DFT results

compound; space group; expt.; theory; result
rubidium lithium arsenide (RbLi₂As); Fm3̄m; -; DFT-LDA; calculated smallest direct gap 1.324 eV
MgSiO3 post-perovskite; Cmcm; MgSiO3 (clinoenstatite): refractive index = 1.654 (at 589 nm, single value for biaxial crystal); HSE06+BSE; "binding energy of the lowest direct exciton 0.616 eV; energy of the lowest bright exciton 6.483 eV; refractive index at 589 nm with excitons 1.778"
magnesium mercury selenide (MgHgSe₂); P2₁/m; -; r2SCAN+rVV10; "highest phonon frequency 325 cm-1; highest longitudinal phonon frequency at gamma 325 cm-1; mean phonon frequency 136 cm-1; Debye temperature of the mean phonon frequency 261 K; widest phonon gap 0 cm-1; zero point energy 25.3 meV/atom"
La-Y-Ni compound LaY₂Ni₆; P6/mmm; -; r²SCAN; resistivity times mean free path along worst axis 27.6 ×10⁻¹⁶ Ω m²